DFT results

compound & symmetry & functional & relative energy of the MgAgAs-type (half-Heusler) polymorph [meV atom⁻¹] \\
\hline
NaBeAs & P63/mmc & r2SCAN+rVV10 & 316 \\